Computed values

Co$_{2}$NiAl in P4/mmm, -3% [110] uniaxial strain, lateral dimensions fixed; r²SCAN; density of states within about 0.2 eV of the Fermi energy 0.652 states/eV per atom; average electron speed at the Fermi level 2.575 10⁵ m/s; spin polarisation near the Fermi level -65.32 %; maximum local spin moment 1.668 Bohr magnetons; strain energy 14.41 meV atom⁻¹; uniaxial stress σ (positive in tension) -14.17 GPa
InSiPo in R-3m; HSE; calculated E$_{g}$ (direct) 0.49 eV; calculated SOC-corrected band gap 0.00 eV
Zn$_{3}$Ni$_{2}$Mn$_{4}$O$_{12}$ in C2/c; r2SCAN+U; net magnetic moment μ 0.5 μ_B/atom
NaSr$_{3}$GeSe$_{3}$ in I$\bar{4}$3m; r2SCANh; cell volume per atom 30 A^3/atom
MgAg$_{9}$Al$_{2}$ in P4/mmm; r²SCAN; volume-normalised absorption cross-section of a small spherical particle in water over 400–700 nm 27 μm²/μm³; volume-normalised absorption cross-section of a small spherical particle in water over 700–1350 nm 1.2 μm²/μm³
Cr5B6 in Cmmm; r²SCAN; Cr-3d N(E$_{F}$) per eV per Cr atom 0.95; B-2p N(E$_{F}$) per eV per B atom 0.075
Rb3NbPo2Se2 in Fmm2; r2SCAN+rVV10 shifted to the HSE06 gap; static refractive index n(0) 2.33; high-frequency dielectric constant ε$_{∞}$ 5.44; n at 589 nm 2.79; long-wavelength birefringence 0.146; 589 nm birefringence 0.423; lowest photon energy with direct absorption coefficient α$_{dir}$ ≥ 1 μm⁻¹ 1.86 eV
SrAuP in P63/mmc, on the lattice of SrAuAs; GGA-PBEsol (remark: without LO-TO splitting); top zone-centre optical mode 168 cm-1